Computed values

Ga4CO4 [Cmc21, orthorhombic] by r2SCAN meta-GGA (remark: doubtful) → harmonic mean of the directional hole effective masses 0.854 mₑ
InAlB2N4 [I-42m, tetragonal] by HSE06 hybrid DFT (remark: doubtful) → harmonic mean of the directional hole effective masses 0.628 mₑ
Na2BaSnCl6 [R3, rhombohedral] by DFT (PBEsol) (remark: doubtful) → harmonic mean of the directional hole effective masses 7.855 mₑ
HfPt2Se6 [C2/m, monoclinic] by OFR2 → harmonic mean of the directional hole effective masses 0.687 mₑ
Mg2SiSe4 [Fd-3m, cubic] by OFR2 (remark: doubtful) → harmonic mean of the directional hole effective masses 0.237 mₑ
Cd2GeO4 [I-42m] by r2SCAN+D3(BJ)-ATM → harmonic mean of the directional hole effective masses 2.279 mₑ
BaMgTe2 [P4/mmm, tetragonal] by TASK → harmonic mean of the directional hole effective masses 0.391 mₑ
Ga5P2As2Sb [I-4m2, tetragonal] by SOGGA → harmonic mean of the directional hole effective masses 0.117 mₑ